Simulation summary

Al4Au2Co3 (I4/mmm) | r2SCAN | atomic volume: 13 Å³/atom